Crystal & Symmetry & Theory & Result \\
\hline
Pd6RhZn5 & Cmmm & r²SCAN & bare intraband plasma frequency ħω_p 3.93 eV; lowest of the three principal unscreened plasma energies 3.27 eV; plasmonic quality factor −ε1/ε2 at 633 nm 0.43; opaque-surface solar absorptance α_sol 35 %; visible transmittance T_vis at a film thickness of 10 nm 24 %; width of the hyperbolic region 0.00 eV \\
In4NiRhSr2 & Amm2 & r²SCAN & bare intraband plasma frequency ħω_p 4.10 eV; lowest of the three principal unscreened plasma energies 3.40 eV; lowest plasmon energy 11.58 eV; plasmonic quality factor −ε1/ε2 at 633 nm 0.21; opaque-surface solar absorptance α_sol 41 %; visible transmittance T_vis at a film thickness of 10 nm 35 % \\
Ni2Sc6Sn & Immm & r²SCAN & bare intraband plasma frequency ħω_p 1.20 eV; lowest plasmon energy 13.72 eV; opaque-surface solar absorptance α_sol 46 %; visible transmittance T_vis at a film thickness of 10 nm 28 %; width of the hyperbolic region 0.00 eV; absorptive part ε2 of the interband dielectric function averaged from 800 to 2500 nm 36 \\
GePdSi2Sr & I4mm & r²SCAN & bare intraband plasma frequency ħω_p 5.06 eV; lowest of the three principal unscreened plasma energies 3.79 eV; lowest plasmon energy 15.43 eV; opaque-surface solar absorptance α_sol 41 %; visible transmittance T_vis at a film thickness of 10 nm 31 %; width of the hyperbolic region 0.00 eV \\
AuCa5Cu2 & I4/mcm & r²SCAN & bare intraband plasma frequency ħω_p 3.15 eV; lowest of the three principal unscreened plasma energies 2.97 eV; lowest plasmon energy 4.46 eV; photon-energy span of the clear window above the plasmon 0.00 eV; plasmonic quality factor −ε1/ε2 at 633 nm 1.1; opaque-surface solar absorptance α_sol 31 % \\
PrZnSn & P63/mmc & r²SCAN & bare intraband plasma frequency ħω_p 2.12 eV; lowest of the three principal unscreened plasma energies 1.40 eV; lowest plasmon energy 13.01 eV; opaque-surface solar absorptance α_sol 48 %; visible transmittance T_vis at a film thickness of 10 nm 25 %; width of the hyperbolic region 0.05 eV \\
GaMg4Pd & C2/c & r²SCAN & bare intraband plasma frequency ħω_p 5.01 eV; lowest of the three principal unscreened plasma energies 4.34 eV; lowest plasmon energy 11.00 eV; plasmonic quality factor −ε1/ε2 at 633 nm 0.97; opaque-surface solar absorptance α_sol 24 %; visible transmittance T_vis at a film thickness of 10 nm 23 % \\
La2NO & R-3m & r²SCAN & bare intraband plasma frequency ħω_p 5.23 eV; lowest plasmon energy 2.12 eV; photon-energy span of the clear window above the plasmon 0.75 eV; plasmonic quality factor −ε1/ε2 at 633 nm 3.0; opaque-surface solar absorptance α_sol 38 %; visible transmittance T_vis at a film thickness of 10 nm 95 % \\
AgAuCu2 & Fm-3m & r²SCAN & bare intraband plasma frequency ħω_p 8.65 eV; plasmonic quality factor −ε1/ε2 at 633 nm 2.3; opaque-surface solar absorptance α_sol 17 %; visible transmittance T_vis at a film thickness of 10 nm 45 %; absorptive part ε2 of the interband dielectric function averaged from 800 to 2500 nm 11 \\
Pt2SrZn3 & P6/mmm & r²SCAN & bare intraband plasma frequency ħω_p 4.88 eV; lowest of the three principal unscreened plasma energies 3.91 eV; lowest plasmon energy 11.70 eV; plasmonic quality factor −ε1/ε2 at 633 nm 1.1; opaque-surface solar absorptance α_sol 32 %; visible transmittance T_vis at a film thickness of 10 nm 44 % \\
Nb2PdPt3 & Pmm2 & r²SCAN & bare intraband plasma frequency ħω_p 6.14 eV; lowest of the three principal unscreened plasma energies 3.62 eV; lowest plasmon energy 12.31 eV; opaque-surface solar absorptance α_sol 40 %; visible transmittance T_vis at a film thickness of 10 nm 18 %; width of the hyperbolic region 0.00 eV \\
In2Y3Zn & P-3m1 & r²SCAN & bare intraband plasma frequency ħω_p 3.00 eV; lowest of the three principal unscreened plasma energies 2.92 eV; lowest plasmon energy 12.55 eV; plasmonic quality factor −ε1/ε2 at 633 nm 0.04; opaque-surface solar absorptance α_sol 43 %; visible transmittance T_vis at a film thickness of 10 nm 20 % \\
CaNbPd6 & P4/mmm & r²SCAN & bare intraband plasma frequency ħω_p 3.31 eV; lowest of the three principal unscreened plasma energies 2.57 eV; lowest plasmon energy 9.13 eV; plasmonic quality factor −ε1/ε2 at 633 nm 0.01; opaque-surface solar absorptance α_sol 43 %; visible transmittance T_vis at a film thickness of 10 nm 15 % \\
AgLaY2 & P4/mmm & r²SCAN & bare intraband plasma frequency ħω_p 3.27 eV; lowest of the three principal unscreened plasma energies 2.50 eV; lowest plasmon energy 11.13 eV; plasmonic quality factor −ε1/ε2 at 633 nm 0.32; opaque-surface solar absorptance α_sol 39 %; visible transmittance T_vis at a film thickness of 10 nm 28 % \\
NbPdPtRu & Pmmm & r²SCAN & bare intraband plasma frequency ħω_p 4.70 eV; lowest of the three principal unscreened plasma energies 4.12 eV; lowest plasmon energy 9.17 eV; opaque-surface solar absorptance α_sol 35 %; visible transmittance T_vis at a film thickness of 10 nm 9 %; width of the hyperbolic region 0.00 eV \\
Er2FeSi2 & C2/m & r²SCAN & bare intraband plasma frequency ħω_p 1.22 eV; lowest of the three principal unscreened plasma energies 1.03 eV; lowest plasmon energy 16.24 eV; opaque-surface solar absorptance α_sol 50 %; visible transmittance T_vis at a film thickness of 10 nm 29 %; width of the hyperbolic region 0.00 eV \\
In2KMg3 & Immm & r²SCAN & bare intraband plasma frequency ħω_p 4.11 eV; lowest of the three principal unscreened plasma energies 2.95 eV; lowest plasmon energy 10.15 eV; opaque-surface solar absorptance α_sol 38 %; visible transmittance T_vis at a film thickness of 10 nm 17 %; width of the hyperbolic region 0.07 eV \\
BiGa2Pt3 & Cmcm & r²SCAN & bare intraband plasma frequency ħω_p 5.15 eV; lowest of the three principal unscreened plasma energies 4.65 eV; lowest plasmon energy 15.98 eV; plasmonic quality factor −ε1/ε2 at 633 nm 0.52; opaque-surface solar absorptance α_sol 33 %; visible transmittance T_vis at a film thickness of 10 nm 29 % \\
Al7Ru5Zr6 & P63/mcm & r²SCAN & bare intraband plasma frequency ħω_p 1.59 eV; lowest of the three principal unscreened plasma energies 1.50 eV; lowest plasmon energy 18.30 eV; plasmonic quality factor −ε1/ε2 at 633 nm 0.02; opaque-surface solar absorptance α_sol 42 %; visible transmittance T_vis at a film thickness of 10 nm 22 % \\
W2Ru5Ir & Amm2 & r²SCAN & bare intraband plasma frequency ħω_p 4.97 eV; lowest of the three principal unscreened plasma energies 4.47 eV; lowest plasmon energy 11.16 eV; opaque-surface solar absorptance α_sol 35 %; visible transmittance T_vis at a film thickness of 10 nm 10 %; width of the hyperbolic region 0.00 eV \\
Au6SnZn5 & P2/m & r²SCAN & bare intraband plasma frequency ħω_p 7.27 eV; lowest of the three principal unscreened plasma energies 6.99 eV; lowest plasmon energy 11.25 eV; plasmonic quality factor −ε1/ε2 at 633 nm 1.2; opaque-surface solar absorptance α_sol 19 %; visible transmittance T_vis at a film thickness of 10 nm 22 % \\
Nb5Ti & C2/m & r²SCAN & bare intraband plasma frequency ħω_p 5.33 eV; lowest of the three principal unscreened plasma energies 4.90 eV; lowest plasmon energy 10.48 eV; plasmonic quality factor −ε1/ε2 at 633 nm 0.31; opaque-surface solar absorptance α_sol 30 %; visible transmittance T_vis at a film thickness of 10 nm 25 % \\
Co2IrNiSc4 & R-3m & r²SCAN & bare intraband plasma frequency ħω_p 4.29 eV; lowest plasmon energy 13.49 eV; opaque-surface solar absorptance α_sol 49 %; visible transmittance T_vis at a film thickness of 10 nm 33 %; width of the hyperbolic region 0.00 eV; absorptive part ε2 of the interband dielectric function averaged from 800 to 2500 nm 18 \\
In8IrO8 & Fm-3m & r²SCAN & bare intraband plasma frequency ħω_p 1.01 eV; lowest plasmon energy 13.57 eV; opaque-surface solar absorptance α_sol 78 %; visible transmittance T_vis at a film thickness of 10 nm 81 %; absorptive part ε2 of the interband dielectric function averaged from 800 to 2500 nm 4.8 \\